Simulation summary

formula, space group, method, remark, magnetic moment [μB per formula unit]
CaTi4(PO4)6, R-3, r2SCAN, -, 0.00
C15 ZrCo₂, Fd3̄m, PBE, doubtful, 0.33
monoclinic LaY₃Bi₈Ta₄O₂₈, P2/m, r2SCANh, -, 0.00
cubic YbB₆, Pm3̄m, r2SCAN+rVV10, -, 0.00
monoclinic V₁₇S₃₂, C2/m, r2SCAN, -, 21.00
tetragonal BaCa₂H₆, P4/nmm, r2SCAN, -, 0.00
perovskite BiRhO₃, -, HSE06, -, 0.00
orthorhombic CsMnFeTe₃, Pmm2, r2SCAN, -, 0.00